We ran PET-OMat-S (machine-learned potential) on YScGe (space group #139) and found that its cell volume is 281.1 Å³ and its number of formula units Z is 4.

We ran r2SCAN+U+rVV10 on Cu₂NiO₃ (space group #59) and found that its conventional cell volume (Z = 2) is 115.4 Å³.

When Au₂InSn₂ (space group #186) is calculated with r2SCAN, the unit-cell volume is 238.7 Å³ and the number of atoms in the cell is 10.

We ran PET-OMAD-S (machine-learned potential) on GaB₃P₄ (space group #215) and found that its cell volume is 107.8 Å³, its number of formula units Z is 1 and its volume per atom is 13.48 Å³.

When CrPt₄ (space group #87) is calculated with r2SCAN (remark: not the ground state), the unit cell volume is 150.6 Å³ and the number of atoms in the cell is 10.

When hexagonal PdTe is calculated with PBEsol, the cell volume (Z = 2) is 84.08 Å³.

When Sm₃OSF₅ (space group #6) is calculated with r2SCAN, the volume of the unit cell is 297.8 Å³ and the number of formula units Z is 2.

We ran r2SCAN on RbK(O2)3 (space group C2/m) and found that its conventional cell volume is 286.4 Å³ and its number of atoms in the cell is 16.